tetragonal mercuric selenide (HgSe) (space group P42/mnm) | PET-OMat-S (machine-learned potential) | unit cell volume: 260.4 Å³ | number of atoms in the cell: 8
θ-Fe4Al13 (space group C2/m) | AM05 | volume of the conventional unit cell: 1430 Å³ | number of formula units Z: 6